formula, space group, functional, remark, result
In₂B₂PSb₃, #160, PBEsol, -, lowest q = 0 optical phonon frequency ν_opt (minus sign if imaginary) 23.28 cm^-1
CsRbCd₂P₂, #99, r2SCAN, -, lowest q = 0 optical phonon frequency ν_opt (minus sign if imaginary) 60.88 cm^-1; orientation-averaged phonon thermal conductivity at room temperature 1.959 W/(m K); lattice thermal conductivity κ_⊥ (normal to c) at room temperature 2.539 W/(m K); κ_ph ∥ c at room temperature 0.800 W/(m K); average κ_L at room temperature (isotopically pure) 1.976 W/(m K)
Ba₄GeP, #123, PBEsol, -, lowest q = 0 optical phonon frequency ν_opt (minus sign if imaginary) 32.07 cm^-1
SnGe2, I41/amd, PBEsol, "metallic, and in good metals electrons carry most of the heat; the lattice part leaves out scattering by electrons, so may be too high", lowest q = 0 optical phonon frequency ν_opt (minus sign if imaginary) 51.87 cm^-1; orientation-averaged phonon thermal conductivity at room temperature 22.20 W/(m K); lattice thermal conductivity κ_⊥ (normal to c) at room temperature 23.61 W/(m K); average κ_L at room temperature (isotopically pure) 23.87 W/(m K)